Calculated properties

* MgAg2Zn6 [Immm]: r2SCAN CIELAB lightness 87, redness (a*) -1, CIE b* -3, CIELAB chroma C* 3
* NiYZr$_2$ [P4mm]: r2SCAN CIELAB lightness 80, redness (a*) 2, CIE b* 0.00, CIELAB chroma C* 2
* HfRh [Immm]: r2SCAN CIELAB lightness 76, redness (a*) 1, CIE b* 7, CIELAB chroma C* 7
* Mg$_2$ScSn$_3$ [Cmmm]: r2SCAN CIELAB lightness 83, redness (a*) 3, CIE b* -1, CIELAB chroma C* 3
* Al$_3$PdRu$_2$ [P4/mmm]: r2SCAN CIELAB lightness 69, redness (a*) -3, CIE b* -2, CIELAB chroma C* 4
* P$_3$PdSi$_2$ [Imm2]: r2SCAN CIELAB lightness 70, redness (a*) -1, CIE b* -5, CIELAB chroma C* 5
* Hf$_2$In$_3$Mg$_3$ [Pmmm]: r2SCAN CIELAB lightness 80, redness (a*) -2, CIE b* 5, CIELAB chroma C* 5
* O$_6$PtRh$_2$Zn [Cmmm]: r2SCAN CIELAB lightness 60, redness (a*) -3, CIE b* -6, CIELAB chroma C* 7